C14H20BClFeOSn (P-1, No. 2) by HSE -> calculated VBM–CBM gap 4.50 eV
rock-salt SrO, +1% [110] uniaxial strain by HSE06+BSE -> E_B of the lowest-lying direct exciton 0.432 eV, spectral position of the lowest-energy bright exciton 4.424 eV, n at 589 nm including e–h interaction 2.070; vs observed: unstrained SrO (Fm-3m): refractive index = 1.871 (at 589 nm)
NaCuSc2Cl8 (P-1) by r2SCAN+rVV10 shifted to the HSE06 gap -> refractive index at 589 nm for light polarized almost perpendicular to the bc plane 1.79, refractive index (589 nm, nearly ⊥ ab plane) 1.87, real part of the refractive index at 589 nm with the electric field 12° off the b axis 1.99
K2BeF4 (Pnma, No. 62) by r²SCAN -> elastic tensor component C44 13.3 GPa, elastic tensor component C55 21.9 GPa, elastic tensor component C66 21.0 GPa
SnSe0.25S0.75 (Pnma, No. 62), randomly substituted solid solution by r2SCAN+rVV10 -> E_mix 3.3 meV/atom, interaction parameter Ω 0.036 eV per shared site, ρ_calc 5.33 g/cc, excess volume relative to Vegard's law 0.4 %
TaSi2(10-10)/Ca3SiO(001) stack by r2SCAN+rVV10 -> minimum atom–atom distance between film and substrate 2.62 Å, interface dipole potential 1.68 eV
zinc-blende MgSe, vacant selenium site (VSe), growth conditions giving the lowest defect formation energy by r2SCAN+rVV10 with HSE06 band edges -> formation energy (E_F = E_g/2) 1.44 eV
AsP5 (Cm, No. 8), hydrogen in an interstitial position (H_i), growth conditions giving the lowest defect formation energy by r2SCAN+rVV10 with HSE06 band edges -> formation energy E_f of the defect with charge +1 for a Fermi level at the top of the valence band 1.20 eV, formation energy E_f of the defect with charge -1 for a Fermi level at the top of the valence band 2.03 eV
RbMnRhCl6 (P312, No. 149) by r2SCAN+U+rVV10 -> m* of holes parallel to the (001) plane 10 m0, hole effective mass along the c axis 24 m0
MgAl2TiO6 (R3), Li on Mg's site by r2SCAN with HSE06 band edges (remark: further charges may be stable) -> (-1/0) defect level above the top of the valence band 1.25 eV, (-1/0) defect level below the bottom of the conduction band 3.99 eV
MgH2F6 (C2/c, No. 15) by r2SCAN with spin–orbit coupling -> valence-band spin-splitting energy 0.00 meV, valence-band spin-splitting constant 0.00 eV Å, conduction-band spin splitting 0.00 meV, spin-splitting coefficient α for conduction electrons 0.00 eV Å
Ca2La3N4 (C2/m, No. 12) by optB86b-vdW (remark: the magnetic order is undecided) -> maximum local moment m_max 0.02 Bohr magnetons, magnetization 0.04 T, magnitude of the spin polarization at the Fermi level 7 %